Computed values

DFT-PBEsol run on Sc2InSe (P63/mmc) finished: unit cell volume (8 atoms) = 174.5 Å³
r2SCAN+rVV10 run on C12H10Br2N2Zn (P-1) finished: unit cell volume = 630.2 Å³, number of formula units Z = 2